Compound; Method; Hole barrier from AlP into Bi2In4S9 [eV]; Electron barrier from Bi2In4S9 into AlP [eV]
F-43m AlP(110) on P21/m Bi2In4S9(001), fit 2; r2SCAN+rVV10 with HSE06 band edges; 0.200; 0.161